First-principles data

With DFT-r2SCAN, we obtain for CaB2S4 (Cc) a mean atomic volume of 19.1 Å^3/atom.
Calculations on Ba3Au2 (R-3c) with DFT-r2SCAN yield a mean atomic volume of 44.2 Å^3/atom.
Calculations on Pt(001)/Zr-terminated orthorhombic perovskite-type CaZrO3(010) with r2SCAN+rVV10 yield a separation between the metal and substrate slabs of 2.07 Å.
Calculations on Ti3InBi5 (P6/mmm) with r2SCAN+rVV10 yield a mean atomic volume of 28.0 Å^3/atom.